Simulation summary

According to DFT-PBEsol, Cd at the Na position in cubic ErNaRb2F6 in Fm-3m (sublattice concentration 1/4) has a calculated width of the largest electronic gap close to EF of 0.473 eV and a calculated ε(lowest unoccupied) − ε(highest occupied) of 0.000 eV.
According to r²SCAN with HSE06 band edges, Mg at the In position in monoclinic In3YS6 in P21/m (site 2e, (x, y, z) = (0.6, 0.25, 0.17), μ limit with the lowest defect E_form) has a formation energy (charge +1, Fermi level at VBM) of 0.75 eV, a formation energy (charge 0, Fermi level at VBM) of 0.89 eV and a formation energy (charge -1, Fermi level at VBM) of 1.19 eV.
At the HSE06 with r²SCAN's spin-orbit shift level, an arsenene/InSe van der Waals heterostructure shows a calculated energy gap of the bottom layer of 2.39 eV and a calculated energy gap of the top layer of 2.12 eV.
According to DFT-PBEsol, orthorhombic Sn2Al2La3 in Immm has a mass density of 5.97 g cm⁻³, an energy above the convex hull of competing phases of 35 meV atom⁻¹ and an electronic DOS g(EF) of 0.66 per eV per atom.
According to r²SCAN+rVV10, a neutral La vacancy in tetragonal La2Sb in I4/mmm (4c position, (x, y, z) = (0, 0.5, 0), lanthanum-rich environment) has a defect formation energy of 0.7 eV.
According to DFT (r2SCAN), Zr3Pd3Bi4 in I-43d has a distance between the nearest palladium and bismuth atoms of 2.73 Å and a distance between the nearest zirconium and palladium atoms of 2.95 Å.
According to r²SCAN+rVV10, Pnnm PtO2(110) on Fd-3m Si(100), fit 3 has an interfacial work of separation of 4.00 J m-2, a shortest interfacial contact distance of 1.62 Å and an interface dipole Δ of 2.10 eV.
According to DFT (r2SCAN), orthorhombic Cr2HfCP in Cmcm has a total magnetic moment per atom of 0.1 μ_B/atom.
According to MEAM (force field), orthorhombic PdV5 in Cmmm (1.5 GPa) (remark: doubtful: it relaxed to a cell whose proportions differ from the given one's by over 8%) has a min. optical phonon freq. at Γ (imag. as negative) of 141.4 cm-1.
At the DFT (r2SCAN) level, the 121Sb Mössbauer spectrum of Ag5SbO4 in C2/m shows a Sb Mössbauer isomer shift with respect to InSb of 6.44 mm/s, a Sb quadrupole interaction eQV_zz of 10.14 mm/s, a Vzz at the Sb nucleus of -23.1 ×10²¹ V/m² and an antimony electric field gradient (EFG) asymmetry parameter of 0.50.
According to DFT (r2SCAN), Chevrel Mo6LiS8 has a maximum ρλ over the transport axes of 37.5 ×10⁻¹⁶ Ω m².
According to hybrid DFT (HSE06), monoclinic C13H12ClN3O3 in Cc has a calculated smallest direct band-gap energy Eg,dir of 3.47 eV and a calculated band gap including spin-orbit coupling of 3.30 eV.
According to HSE06 + SOC, free holes in hexagonal Sn3Rh9Y3Si2 in P-62m has a maximum PF/τ at 300 K of 0.056 ×10¹⁰ W/(m K² s), a maximum PF/τ at 600 K of 0.38 ×10¹⁰ W/(m K² s) and a maximum PF/τ at 900 K of 0.57 ×10¹⁰ W/(m K² s).
According to DFT (r2SCAN), Sc3Zr2N5 in Immm has a ΔEf of -2.1 eV/atom.
According to PET-OMAD-S (machine-learned potential), monoclinic GaNaCl3Br in Cm (-1.2% [010] uniaxial strain) has a mean atomic volume of 30 Å³/atom.
According to SevenNet-l3i5 (machine-learned potential), hexagonal Ru3Ir in P63/mmc has a min. optical phonon freq. at Γ (imag. as negative) of 79.89 cm-1.
According to DFT (r2SCAN), NaTlO2 in R-3m has a mean atomic volume of 13 Å³/atom.
According to vdW-DF2, the (100) surface plane of monoclinic In2GeTe6 in C2/c (slab thickness = 12.4 Å) has a surface electron affinity of 4.8 eV.
At the r²SCAN+U level, tetragonal AlCoMg14O16 in P4/mmm shows a CBM effective mass of 0.37 m0.
According to hybrid DFT (HSE06), Pt in place of Ni at the interface of NiGe(101) on Ge(111) (1.79×10¹⁴ per cm²) (remark: an idealized interface; the same calculation in r2SCAN failed its lab check) has an energy to transfer the dopant from the NiGe interior to the interface of -0.28 eV.
According to r²SCAN with HSE06 band edges, a Ti vacancy in orthorhombic Ti2CaSrO6 in Pmc21 (at the defect's most favorable μ limit) has a formation energy (charge +2, Fermi level at VBM) of 2.77 eV, a formation energy (charge +1, Fermi level at VBM) of 4.03 eV, a formation energy (charge 0, Fermi level at VBM) of 5.29 eV, a formation energy (charge -1, Fermi level at VBM) of 6.93 eV, a formation energy (charge -2, Fermi level at VBM) of 8.81 eV and a formation energy (charge -4, Fermi level at VBM) of 11.03 eV.
According to r²SCANh, monoclinic Ga6Lu7RbSi2O24 in C2 has a ΔEf of -3.0 eV/atom.
At the DFT (r2SCAN) level, tetragonal AgErS2 in I41md shows an electronic contribution to the dielectric constant of 6.88, an index of refraction of 2.62, a birefringence magnitude of 0.128, a sub-gap reflectivity R of 0.201, an electronic polarisability of 13.6 Å³ per formula unit and a highest longitudinal-optic (LO) polar mode frequency of 325 cm-1.
At the DD-RSH-CAM with r²SCAN's spin-orbit coupling level, cubic PbCs4Si3 in P-43n shows a calculated Eg of 2.2 eV.
At the r²SCAN+rVV10 level, TiBrCl in R3m (remark: the magnetic order is undecided) shows a total magnetic moment per atom of 0.0 μ_B/atom.
According to r²SCAN+rVV10, monoclinic Hg3Fr2Po2 in C2/m has a Hg 5d contribution to N(EF) in states per eV per Hg atom of 0.00 and a Po 6p contribution to N(EF) in states per eV per Po atom of 0.012.
According to r²SCAN+U, rhombohedral Pt2Eu3 in R-3 has a Curie–Weiss temperature of 82 K.
According to DFT (r2SCAN), monoclinic Mn5RbSe8 in C2/m has a ΔEf of -0.9 eV/atom.
According to r²SCAN+rVV10, TiO2(101) (P42/mnm) with a BaSiO3(001) overlayer has an interfacial work of separation of 1.20 J m-2, a shortest interfacial contact distance of 2.05 Å and an interface dipole Δ of -2.84 eV.
At the DFT (r2SCAN) level, Sc2Au3Al in P-3m1 shows a ΔEf of -0.8 eV/atom.
According to DFT (r2SCAN), rhombohedral Al2Zn2Ag in R-3m has an absorption cross section per unit volume of a small sphere in water from 400 to 700 nm of 5.0 μm²/μm³ and an absorption cross section per unit volume of a small sphere in water from 700 to 1350 nm of 1.3 μm²/μm³.
At the r²SCANh level, triclinic Mo5OsLa4O24 in P1 shows a calculated Eg of 2.1 eV.